MgTiPd2Sb2 (I-42d) by DFT (r2SCAN) -> electrons per atom (filled shells, Ti 3d) 2.8, band centre from the valence band top (filled shells, Ti 3d) -2.07 eV, electrons per atom (filled shells, Pd 4d) 9.3, band centre from the valence band top (filled shells, Pd 4d) -4.19 eV, electrons per atom (filled shells, Sb 5s) 1.6, band centre from the valence band top (filled shells, Sb 5s) -10.09 eV